Computed values

tetragonal manganese(IV) oxide (space group I4/m)
functional: DFT (r2SCAN)
remark: not the ground state
unit cell volume (24 atoms): 270.1 Å³

HoSF (space group P4/nmm)
functional: DFT (r2SCAN)
unit cell volume (6 atoms): 94.92 Å³

orthorhombic Ge₃Mn₄SiSr₂ (space group Amm2)
functional: DFT (r2SCAN)
unit cell volume: 411.4 Å³
number of atoms in the cell: 20

tetragonal AlCu₂InPt₂Ti₂ (space group P4̄m2)
functional: rMS-RPBEl
unit cell volume: 120.7 Å³
number of formula units Z: 1